ordered Hf0.5Zr0.5Zn3 (space group No. 187), (10-11) surface plane, top layer 2 Zn, then 2 Zn and HfZn
functional: r2SCAN
work function φ: 4.23 eV

BaSnP2 (space group No. 122)
functional: r2SCAN+rVV10
effective mass of electrons: 0.53 m_0

TbCu4Ag (space group F-43m)
functional: r2SCAN
Fermi-level DOS projected onto Tb 5d orbitals (per eV per Tb atom): 1.08
Fermi-level DOS projected onto Cu 3d orbitals (per eV per Cu atom): 0.18
Fermi-level DOS projected onto Ag 4d orbitals (per eV per Ag atom): 0.026

EuCo2Ga3 (space group No. 63)
functional: r2SCAN
net spin moment: 0.00 μ_B/atom

Ca4Au3Al (space group Pmm2)
functional: r2SCAN
L* (CIELAB colour): 80
color coordinate a*: 5
CIELAB yellow-blue coordinate b*: 13
CIE 1976 a,b chroma: 14

cesium cadmium nitrite (CsCd(NO2)3) (space group No. 146), valence-band holes
functional: r2SCAN with spin–orbit coupling
Seebeck coefficient at room temperature and a carrier concentration of 1e+18 cm⁻³: 717 uV/K
Seebeck coefficient at room temperature and a carrier concentration of 1e+19 cm⁻³: 518 uV/K
Seebeck coefficient at room temperature and a carrier concentration of 1e+20 cm⁻³: 320 uV/K
Seebeck coefficient at room temperature and a carrier concentration of 1e+21 cm⁻³: 124 uV/K

Pt3AuO6 (space group Cmmm)
functional: r2SCAN
avg. Bader vol. (Pt): 14.3 Å3
avg. Bader vol. (Au): 16.7 Å3
avg. Bader vol. (O): 9.8 Å3

Cs2AcPuS4 (space group No. 10)
functional: r2SCAN+rVV10
magnitude of ms(Pu) with SOC: 4.59 Bohr magnetons
net spin magnetisation including spin-orbit coupling: 4.85 μB per formula unit

RbCdP (space group P4/nmm)
functional: optPBE-vdW
minimum optical phonon frequency ω_min at the Γ point (imaginary modes negative): 69.06 cm-1

Na6Sn2(BO3)4(SO4) (space group No. 203), (110) surface plane
functional: r2SCAN
remark: may be polar
surface formation energy: 1.27 J m⁻²

Mn4SnS8 (space group R-3m)
functional: r2SCAN
remark: metallic, and in good metals electrons carry most of the heat
ratio of bulk modulus to shear modulus: 1.44
longitudinal speed of sound: 4.66 km/s
shear sound velocity: 2.80 km/s
average sound velocity: 3.10 km/s
Debye temperature: 336 K
minimum phonon thermal conductivity: 0.76 W m⁻¹ K⁻¹

Ba2GaTe4 (space group No. 11)
functional: r2SCAN+rVV10
Ga–Te nearest-neighbor distance: 2.58 Å
Ba–Te nearest-neighbor distance: 3.48 Å

BaPaZnP3 (space group No. 11)
functional: r2SCAN+rVV10 shifted to the HSE06 gap
RI (long-wavelength limit): 3.26
ε_inf: 10.6
index of refraction n for 589 nm light: 4.17
birefringence in the long-wavelength limit: 0.425
589 nm birefringence: 0.995
direct absorption onset at α = 1 μm⁻¹: 1.58 eV

KAl5S8 (space group No. 12)
functional: r2SCAN
principal EFG component Vzz at the K site: -1.72 ×10²¹ V/m²
electric field gradient asymmetry η at the potassium nucleus: 0.64
size of the K NMR quadrupolar coupling CQ: 2.50 MHz
highest NQR transition frequency for K: 1.33 MHz

glassy germanium-antimony-selenium (45 at.% Ge, 18 at.% Sb and 37 at.% Se)
functional: r2SCAN+rVV10
remark: a learned potential made the glass; its conductivities tend to be high
Cahill-Watson-Pohl minimum thermal conductivity at room temperature: 0.38 W m⁻¹ K⁻¹
Cahill–Pohl κ_min in the high-temperature limit: 0.39 W m⁻¹ K⁻¹
longitudinal sound velocity vl: 2.96 km/s
shear wave speed: 1.66 km/s

ScMgHfAg (space group No. 99)
functional: r2SCAN
position of the reflectivity dip: 540 nm
dip reflectance: 55 %

LaNiIrGe2 (space group No. 119)
functional: r2SCAN
unscreened plasma frequency: 4.03 eV
rms Fermi velocity ⟨v_F²⟩^(1/2): 5.42 ×10⁵ m/s
ρ·λ: 17.4 ×10⁻¹⁶ Ω m²
lowest plasma frequency ωp: 3.38 eV
largest intraband plasma frequency: 5.08 eV
figure of merit ρλ along the optimal transport axis: 11.4 ×10⁻¹⁶ Ω m²

NaAlS2 (space group I-42d)
functional: LDA
theoretical energy gap: 3.58 eV

Ag3SeS (space group No. 12)
functional: r2SCAN
unscreened plasma frequency: 2.61 eV
rms Fermi velocity ⟨v_F²⟩^(1/2): 4.14 ×10⁵ m/s
ρ·λ: 31.9 ×10⁻¹⁶ Ω m²
lowest plasma frequency ωp: 1.07 eV
largest intraband plasma frequency: 4.04 eV
figure of merit ρλ along the optimal transport axis: 13.9 ×10⁻¹⁶ Ω m²

SrCa2Zn (space group P4mm)
functional: r2SCAN
volume: 36.1 Å³/atom

ordered Ba0.5Ca0.5BeBO3F (space group No. 165)
functional: r2SCAN
principal EFG component Vzz at the B site: 2.66 ×10²¹ V/m²
electric field gradient asymmetry η at the boron nucleus: 0.00
size of the B NMR quadrupolar coupling CQ: 2.61 MHz
highest NQR transition frequency for B: 1.31 MHz
principal EFG component Vzz at the O site: 6.27 ×10²¹ V/m²
electric field gradient asymmetry η at the oxygen nucleus: 0.83

ScPdGe (space group P-6m2)
functional: r2SCAN
(ρλ)_max (worst transport axis): 24.3 ×10⁻¹⁶ Ω m²

Y3PtC (space group No. 63)
functional: PBEsol
E_form: -0.64 eV atom⁻¹

Y6In2GaP3 (space group C2/m)
functional: PET-OMat-S (machine-learned potential)
E_form: -1.03 eV atom⁻¹

BeTe0.246Se0.754 (space group F-43m), random alloy
functional: HSE06
theoretical SOC-corrected band gap: 2.88 eV
theoretical Eg bowing factor: 1.22 eV
band gap bowing with SOC: 1.28 eV

ordered Rb0.5Cs0.25K0.25AgSe (space group No. 12), lattice parameters set to Rb2CsKAg4Te4 values
functional: PBEsol
theoretical energy gap: 0.00 eV

cubic AuZn(100)/orthorhombic NiSi(111) junction
functional: r2SCAN+rVV10
shortest interatomic distance across the interface: 2.34 Å

C24H18N4O6PdS2 (space group No. 2)
functional: r2SCAN+rVV10
principal EFG component Vzz at the S site: 3.10 ×10²¹ V/m²
electric field gradient asymmetry η at the sulfur nucleus: 0.24
size of the S NMR quadrupolar coupling CQ: 5.20 MHz
highest NQR transition frequency for S: 2.63 MHz

Cs4BeBi2 (space group No. 166)
functional: r2SCAN shifted to the HSE06 gap with spin–orbit coupling
RI (long-wavelength limit): 2.42
ε_inf: 5.87
index of refraction n for 589 nm light: 2.96
birefringence in the long-wavelength limit: 0.374
589 nm birefringence: 0.815
direct absorption onset at α = 1 μm⁻¹: 1.51 eV

Mg2GaGe (space group No. 38)
functional: r2SCAN
reflectivity at 450 nm: 65 %
reflectivity at 550 nm: 52 %
reflectivity at 633 nm: 46 %
reflectivity at 650 nm: 45 %

CsGdS2 (space group No. 166)
functional: r2SCAN+rVV10
in-plane electron effective mass m*ab: 0.50 m_0
electron effective mass along [001]: 0.61 m_0

Ga2AlSb3 (space group I-4m2)
functional: r2SCAN and r2SCAN+rVV10
remark: signs depend on the cell's orientation
electro-optic tensor element r13: -3.65 pm/V
electro-optic tensor element r51: -3.64 pm/V